DFT results

Calculations on CuBe2BS4 [I-4] with r²SCAN+rVV10 yield a net moment per formula unit of 0.00 μB.

With r²SCAN+U, we obtain for Bi₂YO₄Cl [#123] a net moment per formula unit of 0.00 μB.